Calculated properties

Crystal & Symmetry & Case & Theory & VBM depth below vacuum [eV] \\
\hline
double perovskite LiLa2OsO6 & - & (001) surface plane, terminated by half a plane of La2O2 over 2 O, LiOs, 2 O, La2O2 and 2 O, from the bulk band edges & HSE06 & 3.88 \\
rock-salt LaN & Fm-3m & (100) surface, ending in LaN over LaN, from the bulk band edges & HSE06 & 3.22 \\
trigonal Cu2GaCrO4 & #164 & (01-11) surface plane, terminated by half a plane of O over half a plane of CuO, half a plane of Ga, half a plane of CuO, half a plane of O and Cr, from the bulk band edges & r2SCAN+U & 5.34 \\
tetragonal Zn2AuAlTe4 & #121 & (102) surface plane & r²SCAN & 5.30 \\
cubic Ag3Sn2Ge3P6 & #217 & (110) surface plane, terminated by Ag2Sn2P2 over 2 Ag, from the bulk band edges & r²SCAN & 4.76 \\
orthorhombic BaLaCuTe3 & #62 & (101) surface plane & r²SCAN & 4.84 \\
triclinic C8H9CoNO6 & #2 & (010) surface plane, terminated by N over H, from the bulk band edges & HSE06 & 6.70 \\
Sr4Bi2O & I4/mmm & (103) surface, ending in half a plane of Sr over Bi, from the bulk band edges & r2SCAN+rVV10 & 2.17 \\
MgGa2SnAs4 & I-42m & (110) surface, ending in half a plane of Ga2As2 over MgSnAs2, from the bulk band edges & r2SCAN+rVV10 & 4.93 \\
Mn2SiO5 & C2/c & (001) surface & r²SCAN & 7.38 \\
Ti(CO3)2 & P21/c & (001) surface, ending in half a plane of O over Ti, from the bulk band edges & HSE06 & 9.91 \\
tetragonal Ba3Zr2O7 & #139 & (001) surface plane & r²SCAN & 4.04 \\